compound & symmetry & system & method & remark & result \\
\hline
triclinic Li₆Mn₂O₅F₂ & P1, triclinic & - & r2SCAN+U & - & nearest neighbours (Li–F) 1.86 Å; nearest neighbours (Li–O) 1.86 Å; nearest neighbours (Mn–O) 1.86 Å \\
rhombohedral TlHF₂ & R3̄m, rhombohedral & -0.5% uniaxial strain along [0001] & r2SCAN meta-GGA & - & lowest optical phonon at the zone centre (negative if imaginary) 55.58 cm⁻¹; mean electronic relative permittivity 2.374; long-wavelength refractive index (mean over directions) 1.541; birefringence (extraordinary less ordinary index) -0.021 \\
tetragonal CsAu₃Ga₄ & P4/mmm, tetragonal & - & r2SCAN+rVV10 & - & shear modulus 13 GPa; Young's modulus 34 GPa \\
half-Heusler TiPdSn & F-43m & at 600 K & r2SCAN meta-GGA & - & median free path (heat carriers) 43 nm; median speed (heat carriers) 2.5 km/s; median lifetime (heat carriers) 14 ps \\
filled skutterudite ThRu₄P₁₂ & - & hole-type charge carriers & r2SCAN with spin–orbit coupling & The undoped crystal's own electrons and holes change the coefficient by 10 μV/K or more up to 10¹⁸ per cm³ at 300 K, up to 10¹⁹ at 600 K and up to 10²⁰ at 900 K, and the second set's often at heavier doping and lower temperature too. Those values hang on the gap, and on giving electrons and holes the same relaxation time. r2SCAN usually makes a gap too narrow. HSE06 gives these bands a gap of 0.37 eV & Seebeck coefficient at 300 K (doping 1e+18 per cm³) 244 μV/K; Seebeck coefficient at 300 K (doping 1e+19 per cm³) 144 μV/K; Seebeck coefficient at 300 K (doping 1e+20 per cm³) 40 μV/K \\
tetragonal YAgIn₂ & I4/mmm, tetragonal & (112) face & r2SCAN meta-GGA & - & surface energy 1.01 J/m2 \\
orthorhombic Ba₅SrMg₆ & Immm, orthorhombic & - & r2SCAN meta-GGA & - & interband ε2 (3 eV) 6.9; interband ε2 (5 eV) 2.1 \\
kappa-phase Zr₉Mo₄Ni & - & - & r2SCAN meta-GGA & - & resistivity times mean free path along worst axis 29.3 ×10⁻¹⁶ Ω m² \\
HfVAl2 & P4/mmm & - & r2SCAN meta-GGA & - & formation energy -0.27 eV/atom \\
monoclinic BeInCl₃ & C2/m, monoclinic & - & r2SCAN+rVV10 & - & energy above hull 0.0 meV/atom; cohesive energy 3.53 eV/atom; density 3.16 g/cm³ \\
tetragonal MnSnO₄ & I4₁md, tetragonal & - & r2SCAN+U shifted to the HSE06 gap & - & theoretical onset above band gap 0.63 eV; onset of direct absorption at 10 per μm 3.23 eV; direct absorption at 589 nm 0.00 per μm; efficiency of an ideal solar cell 0.5 μm thick by direct absorption 4.2 % \\
rhombohedral MgBe₂Ti₅CN₆ & R3m, rhombohedral & - & r2SCAN meta-GGA & - & volume 9.0 Å³/atom \\
rhombohedral Li₄RuH₆ & R3̄c, rhombohedral & at 300 K & r2SCAN meta-GGA & - & median free path (heat carriers) 12 nm; median speed (heat carriers) 3.3 km/s; median lifetime (heat carriers) 3.8 ps \\
hexagonal Pr₂AgSi₃ & P6/mmm, hexagonal & - & r2SCAN, for the best-conducting or the mean polarisation & above a zero of ε1 at 0.79 eV that is too damped to count & energy of the lowest plasmon for the best-conducting or the mean polarisation 14.12 eV \\
orthorhombic Cs₂CdP₂O₇ & Pnma, orthorhombic & - & r2SCAN meta-GGA & without LO-TO splitting & highest zone-center phonon 1196 cm-1 \\
Ac3Cu2CmO8 & P4mm & - & r2SCAN+U & - & states at the Fermi level 0.20 per eV per atom \\
cubic Cr₂Rh & Fd3̄m, cubic & - & r2SCAN meta-GGA & metallic, and in good metals electrons carry most of the heat & bulk over shear modulus 2.10; longitudinal sound speed 6.86 km/s; transverse sound speed 3.70 km/s; mean sound speed 4.13 km/s; Debye temperature 535 K; minimum lattice thermal conductivity 1.5 W/(m K) \\
Sr3LaFe4O12 & Im-3m & - & r2SCAN+U & - & mean Bader basin volume (Sr) 15.3 Å³; mean Bader basin volume (La) 17.1 Å³; mean Bader basin volume (Fe) 6.7 Å³; mean Bader basin volume (O) 11.8 Å³ \\
tetragonal YRh₅SnP₂ & P4/mmm, tetragonal & - & r2SCAN meta-GGA & - & width of hyperbolic range 0.00 eV; mean interband ε2 from 800 to 2500 nm 42 \\
Ni2InAs & Pbcm & - & r2SCAN meta-GGA & - & volume 15.4 Å³/atom \\
ZrCoCuSi2 & I-4m2 & - & r2SCAN meta-GGA & - & states at the Fermi level 0.29 per eV per atom \\
WO3 & Pnma & electrons & r2SCAN with spin–orbit coupling & The undoped crystal's own electrons and holes change the coefficient by 10 μV/K or more up to 10¹⁸ per cm³ at 900 K, and the second set's often at heavier doping and lower temperature too. Those values hang on the gap, and on giving electrons and holes the same relaxation time. r2SCAN usually makes a gap too narrow. HSE06 gives these bands a gap of 1.95 eV & Seebeck coefficient at 900 K (doping 1e+18 per cm³) -673 μV/K; Seebeck coefficient at 900 K (doping 1e+19 per cm³) -498 μV/K; Seebeck coefficient at 900 K (doping 1e+20 per cm³) -305 μV/K; Seebeck coefficient at 900 K (doping 1e+21 per cm³) -119 μV/K \\
21R-SiC & R3m, rhombohedral & C self-interstitial & r2SCAN with HSE06 band edges & - & unpaired electrons (charge +2) 0.00; unpaired electrons (charge +1) 1; unpaired electrons (charge 0) 2 \\
orthorhombic NiIrSn₂ & Pmma, orthorhombic & - & r2SCAN meta-GGA & - & permittivity at 633 nm (ε1) -6.2; permittivity at 633 nm (ε2) 14 \\
HfTi5N5 & C2/m & neutral Ti vacancy, site 2c at 0 0 0.5, Ti-rich & r2SCAN meta-GGA & - & unrelaxed formation energy 3.07 eV; change of net moment 0.0 μB \\
CB4Cl6O & R3m & at 1.5 GPa & HSE06+D3 & - & change in volume -13.60 % \\
rhombohedral In₆MoO₁₂ & R3̄, rhombohedral & Mn-on-In substitution & r2SCAN with HSE06 band edges & further charges may be stable & transition level above valence band (+1/0) 2.15 eV; transition level below conduction band (+1/0) 1.52 eV \\
La5AgS8 & I-4 & holes & r2SCAN with spin–orbit coupling & - & Seebeck coefficient at 900 K (doping 1e+18 per cm³) 711 μV/K; Seebeck coefficient at 900 K (doping 1e+19 per cm³) 512 μV/K; Seebeck coefficient at 900 K (doping 1e+20 per cm³) 314 μV/K; Seebeck coefficient at 900 K (doping 1e+21 per cm³) 113 μV/K \\
cubic Cd₃ZnSe₄ & P4̄3m, cubic & vacancy on the Cd sublattice & r2SCAN+rVV10 with HSE06 band edges & further charges may be stable & zero phonon line (electron capture at charge -1) 0.77 eV; relaxation energy (electron capture at charge -1) 0.49 eV; mean phonon energy (electron capture at charge -1) 14 meV; lower bound on the Huang Rhys factor (electron capture at charge -1) 35.6; classical barrier to nonradiative capture (electron capture at charge -1) 0.04 eV \\
monoclinic NaLa₂TaO₆ & P2₁/c, monoclinic & +2.4% biaxial strain in the (100) plane, other dimensions held & DFT (PBEsol) & - & hole mass (harmonic mean over directions) 2.997 m_e; energy relative to the unstrained cell 11.16 meV/atom; mean in-plane stress, positive in tension 5.453 GPa \\
monoclinic Pb₃HgBr₆ & P2₁/m, monoclinic & - & r2SCAN+rVV10 & - & electrons per atom (filled shells, Pb 6s) 2.0; band centre from the valence band top (filled shells, Pb 6s) -6.86 eV; electrons per atom (filled shells, Pb 6p) 1.4; electrons per atom (filled shells, Hg 5d) 10; band centre from the valence band top (filled shells, Hg 5d) -4.85 eV; electrons per atom (filled shells, Br 4p) 5.4 \\
trigonal PdS₂O₆F₂ & P3̄, trigonal & - & r2SCAN+rVV10 shifted to the HSE06 gap & - & onset of direct absorption at 1 per μm 4.28 eV; theoretical onset above band gap 0.79 eV; onset of direct absorption at 10 per μm 4.53 eV; direct absorption at 589 nm 0.00 per μm; efficiency of an ideal solar cell 0.5 μm thick by direct absorption 0.0 % \\